DFT results

TiAg2Al4 in R-3m
functional: MACE-MPA-0 (machine-learned potential)
G_VRH: 36.61 GPa
Hill Young's modulus EH: 96.14 GPa
stiffness matrix element C11: 138.1 GPa
stiffness matrix element C12: 63.85 GPa
stiffness matrix element C13: 52.75 GPa
stiffness matrix element C33: 157.2 GPa

Ti₄Lu₂O₁₁ in C2/c, #15, Al(Ti) center, 8f site at (0.03, 0.48, 0.4)
functional: r2SCAN with HSE06 band edges
remark: further charges may be stable
ZPL (e⁻ capture at q = 0): 3.67 eV
dFC (electron capture, initial charge state 0): 1.28 eV
mean phonon energy of the q → q − 1 electron-capture transition with q = 0: 61 meV
S (Huang–Rhys, lower bound) for e⁻ capture at q = 0: 20.8
classical electron capture barrier for charge state 0: 1.12 eV
PL band maximum ħω_max for radiative capture of a CBM electron in charge state 0: 2.39 eV

ErTlGeBr₆ in P312, #149
functional: r2SCAN+rVV10
volume per atom: 34.3 Å3/atom

KNdSiS4 in P21
functional: r2SCAN+rVV10
Vzz(K): 0.85 ×10²¹ V/m²
EFG asymmetry parameter η at the K site: 0.39
magnitude of e²qQ/h at the K site: 1.24 MHz
highest zero-field quadrupole resonance frequency of the K nuclei: 0.635 MHz
Vzz(Si): -1.19 ×10²¹ V/m²
EFG asymmetry parameter η at the Si site: 0.39

PtLa₃Sb in Pnma, #62, 121Sb Mössbauer spectroscopy
functional: r2SCAN+rVV10
Sb Mössbauer isomer shift with respect to InSb: 1.23 mm/s
eQV_zz(Sb): -1.99 mm/s
Vzz(Sb): 4.53 ×10²¹ V/m²
EFG asymmetry parameter η at the Sb site: 0.40

In₂MgY₃ in Cmmm, #65
functional: DFT-r2SCAN
Fermi-level density of states: 0.60 per eV per atom

ZrCu₄Te₄ in P4̄3m, #215
functional: DFT-HSE06
theoretical lowest direct bandgap: 2.27 eV
theoretical electronic band gap Eg with SOC included: 1.92 eV

Zn₂FeP₂O₈ in P1̄, #2
functional: r2SCAN+U
Weiss temperature: -0.028 K